r²SCAN run on Mg5CdS6 in P31m finished: volume of the unit cell = 277.3 Å³, number of atoms in the cell = 12, volume per atom = 23.11 Å³
r²SCAN run on AlNb2TaV2 in C2/m finished: cell volume V (12 atoms) = 194.0 Å³
PET-MAD-S 1.6+D3(BJ) (machine-learned potential) run on Br2CsK in R-3m finished: cell volume (hexagonal axes) = 489.2 Å³, number of formula units Z = 3, volume per atom = 40.77 Å³
r2SCAN+rVV10 run on GaInS3 in P6_1 finished: volume of the conventional unit cell (Z = 6) = 700.2 Å³
rSCAN run on CoFe in Cmmm finished: unit cell volume (4 atoms) = 45.03 Å³
PET-OMat-S (machine-learned potential) run on GeO4Si in C222_1 finished: volume of the conventional unit cell = 368.1 Å³, number of formula units Z = 4
r2SCAN+rVV10 run on AlIn3P4 in P-43m finished: unit-cell volume = 192.7 Å³, number of formula units Z = 1, volume per atom = 24.09 Å³
SevenNet-l3i5 (machine-learned potential) run on LaAlTa2O8 in I-4 finished: unit-cell volume (Z = 2) = 286.1 Å³
GGA-PBEsol run on Au2Se4SnZn in I-42m finished: volume of the conventional unit cell = 408.7 Å³, number of formula units Z = 2
GGA-PBEsol run on HfZr4N6 in Cmcm finished: volume of the unit cell (44 atoms) = 524.9 Å³
LAK run on trinickel aluminide in Fm-3m finished: unit cell volume = 183.4 Å³, number of formula units Z = 4
r²SCAN run on Cu17Ag23 in P1 finished: cell volume V = 596.0 Å³, number of atoms in the cell = 40
GGA-PBEsol run on Hf4AuN2S in P-6m2 finished: conventional cell volume = 117.9 Å³, number of atoms in the cell = 8, volume per atom = 14.74 Å³
vdW-DF-cx run on HfAs2 in Pnma finished: conventional cell volume (12 atoms) = 220.9 Å³, volume per atom = 18.41 Å³
SCAN run on C3Si2Ti in P3m1 finished: unit-cell volume = 134.4 Å³, number of formula units Z = 2
r²SCAN run on Ge2O6Sn in P4_2/mnm finished: unit cell volume = 183.4 Å³, number of atoms in the cell = 18
Stillinger-Weber (force field) run on CdHg3S4 in P3m1 finished: volume of the conventional unit cell (8 atoms) = 200.6 Å³, volume per atom = 25.07 Å³
GGA-PBE run on Ni12LiAl3 in P4/mmm finished: unit cell volume (16 atoms) = 179.9 Å³, volume per atom = 11.25 Å³
HSE12s run on CuY3Zn2 in P-3m1 finished: conventional cell volume = 137.1 Å³, number of atoms in the cell = 6, volume per atom = 22.86 Å³
vdW-DF3-opt2 run on AlCu2Ta in Fm-3m finished: conventional cell volume = 221.9 Å³, number of atoms in the cell = 16, volume per atom = 13.87 Å³
r2SCAN+D4 run on Cl2H2O2Se in P1 finished: unit cell volume = 122.3 Å³, number of atoms in the cell = 7
PET-OMAD-S (machine-learned potential) run on Ag2PbSe4Zn in I-4 finished: unit cell volume (Z = 2) = 421.7 Å³, volume per atom = 26.35 Å³
r2SCAN+rVV10 run on PbSe3Te in Pnma finished: unit-cell volume = 597.6 Å³, number of formula units Z = 4
r²SCAN run on Ag2CoLa5 in Pbam finished: unit cell volume = 481.0 Å³, number of formula units Z = 2